Computed values

Y₆CoPt₂ (P2₁/c, #14) by DFT (r2SCAN) -> unit cell volume 467.5 Å³, number of formula units Z 2